[HSE06 with r2SCAN's spin-orbit shift] Mo0.5W0.5S2 on MoSe2: theoretical energy gap of MoSe2 = 1.79 eV, theoretical energy gap of Mo0.5W0.5S2 = 2.05 eV
[HSE06 with r2SCAN's spin-orbit shift] 1L-CH/1L-GaS: theoretical energy gap of GaS = 3.30 eV, theoretical energy gap of CH = 4.32 eV
[HSE06 with r2SCAN's spin-orbit shift] TiNBr on SnS (remark: unreliable, as it has next to no gap): theoretical energy gap of SnS = 2.126 eV, theoretical energy gap of TiNBr = 1.597 eV
[HSE06 with r2SCAN's spin-orbit shift] 1L-LaOBr/1L-HfS3: theoretical energy gap of HfS3 = 1.94 eV, theoretical energy gap of LaOBr = 5.54 eV